First-principles data

formula	space group	system	functional	remark	net magnetic moment [μB/atom]
orthorhombic Zr₃N₄	-	-	hybrid DFT (HSE06)	-	0.00
Zr₅Sb₃O	P6₃/mcm, no. 193	-	DFT (r2SCAN)	-	0.00
Zn₂Ni₉Fe	P4/mmm, no. 123	-2% biaxial strain in the (001) plane	DFT (r2SCAN)	-	0.64
CrZrTaC3	Imm2	-	hybrid DFT (HSE06)	-	0.46
VSiTe	P4/nmm, no. 129	-	r2SCAN+rVV10	-	0.00
VNi14Cu	P4/mmm	-	DFT (r2SCAN)	-	0.46
Fr2PaPo3	C2/m	-	r2SCAN+rVV10	-	0.00
Hf₂AsTe₂	R3̄m, no. 166	-	DFT (PBEsol)	-	0.00
MnPdAs6	C2/m	-	DFT (r2SCAN)	-	0.00
Zn₄FeMn	P4/mmm, no. 123	-	DFT-LDA	-	0.71
La3Ni4Al4	I-43m	-	DFT (r2SCAN)	-	0.11
ScEuSb	I4/mmm, no. 139	-	r2SCAN+rVV10	-	2.69
Y5Co2Rh	I4/mcm	-	DFT (r2SCAN)	-	0.00
GaMg₂PN₄	Pmn2₁, no. 31	-	r2SCAN+rVV10	-	0.00
Na2LiTiF6	P21/c	-	r2SCAN+U	-	0.10
Cu₄Ag₂Ni	R3m, no. 160	-	DFT (PBEsol)	-	0.00
Mg2ZnO3	Pnma	-	HSEsol	-	0.00
Bi₃Pd₃Y	P6₃mc, no. 186	-	r2SCAN+rVV10	-	0.00
CrSO₄	C2/c, no. 15	-	hybrid DFT (HSE06)	-	0.67
C₁₄H₁₃CuN₅O₂	P1̄, no. 2	-	r2SCAN+rVV10	-	0.00
VCrMgO₄	Imma, no. 74	-	hybrid DFT (HSE06)	-	0.14
IrCuBiO₆	Pc, no. 7	-	DFT (r2SCAN)	-	0.00
Pt₇Pd	Fm3̄m, no. 225	-	DFT (r2SCAN)	the magnetic order is undecided	0.20
Sc5Ru	C2/m	-	DFT (r2SCAN)	-	0.00